DFT results

[r2SCAN meta-GGA] Mg₂Ag₇ZnSb₂ (Cmmm), 121Sb Mössbauer effect: isomer shift (IS) at the Sb site relative to InSb = -0.08 mm/s, Sb Mössbauer quadrupole coupling constant e²qQ = -8.81 mm/s, electric field gradient Vzz at Sb = 20.1 ×10²¹ V/m², Sb-site field-gradient asymmetry parameter = 0.35
[r2SCAN meta-GGA] YIrSb (Pnma), 121Sb Mössbauer effect: isomer shift (IS) at the Sb site relative to InSb = 2.43 mm/s, Sb Mössbauer quadrupole coupling constant e²qQ = -2.97 mm/s, electric field gradient Vzz at Sb = 6.78 ×10²¹ V/m², Sb-site field-gradient asymmetry parameter = 0.31
[r²SCAN+rVV10] MnSbS₃ (Pnma), 121Sb Mössbauer effect: isomer shift (IS) at the Sb site relative to InSb = -5.85 mm/s, Sb Mössbauer quadrupole coupling constant e²qQ = 9.02 mm/s, electric field gradient Vzz at Sb = -20.6 ×10²¹ V/m², Sb-site field-gradient asymmetry parameter = 0.22
[r²SCAN+rVV10] Fr₂Sr₂BiSb (P4mm), 121Sb Mössbauer effect: isomer shift (IS) at the Sb site relative to InSb = 1.12 mm/s, Sb Mössbauer quadrupole coupling constant e²qQ = -1.60 mm/s, electric field gradient Vzz at Sb = 3.66 ×10²¹ V/m², Sb-site field-gradient asymmetry parameter = 0.00
[r2SCAN meta-GGA] Pd5SbP (P4/mmm), 121Sb Mössbauer spectrum: isomer shift (IS) at the Sb site relative to InSb = 0.83 mm/s, Sb Mössbauer quadrupole coupling constant e²qQ = -2.27 mm/s, electric field gradient Vzz at Sb = 5.18 ×10²¹ V/m², Sb-site field-gradient asymmetry parameter = 0.00
[r2SCAN meta-GGA] Ti₄C₂BiSb (P-6m2), 121Sb Mössbauer effect: isomer shift (IS) at the Sb site relative to InSb = -0.07 mm/s, Sb Mössbauer quadrupole coupling constant e²qQ = 11.37 mm/s, electric field gradient Vzz at Sb = -25.9 ×10²¹ V/m², Sb-site field-gradient asymmetry parameter = 0.00
[r²SCAN+rVV10] NbSbTe₄ (Cmc2₁), 121Sb Mössbauer effect: isomer shift (IS) at the Sb site relative to InSb = -3.02 mm/s, Sb Mössbauer quadrupole coupling constant e²qQ = -4.98 mm/s, electric field gradient Vzz at Sb = 11.4 ×10²¹ V/m², Sb-site field-gradient asymmetry parameter = 0.85
[r2SCAN meta-GGA] LaRh₅Sb₂ (Immm), 121Sb Mössbauer effect: isomer shift (IS) at the Sb site relative to InSb = 2.32 mm/s, Sb Mössbauer quadrupole coupling constant e²qQ = -5.31 mm/s, electric field gradient Vzz at Sb = 12.1 ×10²¹ V/m², Sb-site field-gradient asymmetry parameter = 0.27
[r2SCAN meta-GGA] A15 Ti₃Sb, 121Sb Mössbauer effect: isomer shift (IS) at the Sb site relative to InSb = 2.96 mm/s, Sb Mössbauer quadrupole coupling constant e²qQ = 0.00 mm/s
[r²SCAN+rVV10] Cs₂PtSb₂ (Cmcm), 121Sb Mössbauer effect: isomer shift (IS) at the Sb site relative to InSb = 0.03 mm/s, Sb Mössbauer quadrupole coupling constant e²qQ = -9.79 mm/s, electric field gradient Vzz at Sb = 22.3 ×10²¹ V/m², Sb-site field-gradient asymmetry parameter = 0.26
[r2SCAN meta-GGA] Ta₆IrSb (Pm-3), 121Sb Mössbauer effect: isomer shift (IS) at the Sb site relative to InSb = 3.49 mm/s, Sb Mössbauer quadrupole coupling constant e²qQ = 0.00 mm/s
[r²SCAN+rVV10] Ba₆AlSb₂ (P-62m), 121Sb Mössbauer effect: isomer shift (IS) at the Sb site relative to InSb = 1.12 mm/s, Sb Mössbauer quadrupole coupling constant e²qQ = -1.50 mm/s, electric field gradient Vzz at Sb = 3.42 ×10²¹ V/m², Sb-site field-gradient asymmetry parameter = 0.00
[r²SCAN+rVV10] Bi₂SbTe₃ (P-3m1), 121Sb Mössbauer effect: isomer shift (IS) at the Sb site relative to InSb = -6.21 mm/s, Sb-site field-gradient asymmetry parameter = 0.00
[r2SCAN meta-GGA] Ba₂NdSbO₆ (Fm-3m), 121Sb Mössbauer effect: isomer shift (IS) at the Sb site relative to InSb = 8.32 mm/s, Sb Mössbauer quadrupole coupling constant e²qQ = 0.00 mm/s
[r2SCAN meta-GGA] SrAg₄Sb₂ (R-3m), 121Sb Mössbauer effect: isomer shift (IS) at the Sb site relative to InSb = 0.81 mm/s, Sb Mössbauer quadrupole coupling constant e²qQ = -0.87 mm/s, electric field gradient Vzz at Sb = 1.98 ×10²¹ V/m², Sb-site field-gradient asymmetry parameter = 0.00
[r²SCAN+rVV10] Sc₃SbTe₂ (Immm), 121Sb Mössbauer effect: isomer shift (IS) at the Sb site relative to InSb = 1.67 mm/s, Sb Mössbauer quadrupole coupling constant e²qQ = -1.40 mm/s, electric field gradient Vzz at Sb = 3.19 ×10²¹ V/m², Sb-site field-gradient asymmetry parameter = 0.27
[r2SCAN meta-GGA] 6H-perovskite Ba₃ZnSb₂O₉, 121Sb Mössbauer effect: isomer shift (IS) at the Sb site relative to InSb = 7.59 mm/s, Sb Mössbauer quadrupole coupling constant e²qQ = -0.77 mm/s, electric field gradient Vzz at Sb = 1.76 ×10²¹ V/m², Sb-site field-gradient asymmetry parameter = 0.00
[r²SCAN+rVV10] La₃SbN (Cmmm), 121Sb Mössbauer effect: isomer shift (IS) at the Sb site relative to InSb = 1.35 mm/s
[r2SCAN meta-GGA] MnSb₂O₆Se (C2/c), 121Sb Mössbauer effect: isomer shift (IS) at the Sb site relative to InSb = -5.04 mm/s, Sb Mössbauer quadrupole coupling constant e²qQ = 14.77 mm/s, electric field gradient Vzz at Sb = -33.7 ×10²¹ V/m², Sb-site field-gradient asymmetry parameter = 0.27
[r2SCAN meta-GGA] LaCo2SbAs (P4/nmm), 121Sb Mössbauer spectrum: isomer shift (IS) at the Sb site relative to InSb = 2.18 mm/s, Sb Mössbauer quadrupole coupling constant e²qQ = -0.99 mm/s, electric field gradient Vzz at Sb = 2.25 ×10²¹ V/m², Sb-site field-gradient asymmetry parameter = 0.38
[r2SCAN meta-GGA] Sr₄RhSb (C2/c), 121Sb Mössbauer effect: isomer shift (IS) at the Sb site relative to InSb = 1.04 mm/s
[r2SCAN meta-GGA] FeCuSb (P4/nmm), 121Sb Mössbauer effect: isomer shift (IS) at the Sb site relative to InSb = 0.26 mm/s, Sb Mössbauer quadrupole coupling constant e²qQ = 4.34 mm/s, electric field gradient Vzz at Sb = -9.91 ×10²¹ V/m², Sb-site field-gradient asymmetry parameter = 0.00
[r²SCAN+rVV10] PbSbF₇ (P-1), 121Sb Mössbauer effect: isomer shift (IS) at the Sb site relative to InSb = 10.00 mm/s, Sb Mössbauer quadrupole coupling constant e²qQ = -0.89 mm/s, electric field gradient Vzz at Sb = 2.02 ×10²¹ V/m², Sb-site field-gradient asymmetry parameter = 0.16
[r²SCAN+rVV10] La₆Ge₂SbSe₃ (C2/m), 121Sb Mössbauer effect: isomer shift (IS) at the Sb site relative to InSb = 1.12 mm/s, Sb Mössbauer quadrupole coupling constant e²qQ = -1.04 mm/s, electric field gradient Vzz at Sb = 2.37 ×10²¹ V/m², Sb-site field-gradient asymmetry parameter = 0.62